First-principles data

- Ir₂RhV (Cmcm, No. 63): r²SCAN convex hull distance ΔE_hull 0.0 meV atom⁻¹, cohesive energy 6.61 eV atom⁻¹, DOS at EF 0.40 per eV per atom, bare Sommerfeld coefficient 3.80 mJ/(mol K²), volumetric mass density 16.37 g/cm³, ΔEf with SOC -0.518 eV atom⁻¹
- W₄SrO₁₂ (Im3̄m, No. 229): r2SCAN+rVV10, harmonic, at constant volume CV(298 K) from r2SCAN harmonic phonons 316 J/(mol K)
- VAsP (C2/m, No. 12): GGA-PBEsol lowest Γ-point phonon frequency excluding acoustic modes (imaginary reported as negative) 148.2 cm-1, isotropically averaged linear thermal expansion coefficient (TEC) at room temperature 7.793 10⁻⁶/K, Grüneisen constant γ at room temperature 1.376, Cp at room temperature 66.06 J/(mol K), standard entropy at 298.15 K 68.04 J/(mol K)
- Pd8BAs2 (C2/m): r²SCAN convex hull distance ΔE_hull 87 meV atom⁻¹, cohesive energy 4.32 eV atom⁻¹, DOS at EF 0.35 per eV per atom, bare Sommerfeld coefficient 9.1 mJ/(mol K²), volumetric mass density 10.59 g/cm³